Computed values

| formula | symmetry | method | result |
|---|---|---|---|
| CdLa2P2Te | P-6m2 | PBE | volume of the unit cell (6 atoms) 208.7 Å³ |
| Pt2CdZn | Pmmm | MS0 | volume of the unit cell (4 atoms) 61.23 Å³; volume per atom 15.31 Å³ |
| hexagonal GaTe | P63/mmc, hexagonal | PBE+D3(BJ) | volume of the unit cell 239.5 Å³; number of formula units Z 4; volume per atom 29.93 Å³ |
| Nb2Si2CN | P4mm | PET-MAD-S 1.6 (machine-learned potential) | volume of the unit cell (6 atoms) 69.53 Å³ |